Computed values

Calculations on a (1 -1 0)-oriented triclinic Al5CsTe12Zn4 surface (space group P1) with r²SCAN+rVV10 yield a surface energy of 0.42 J/m2.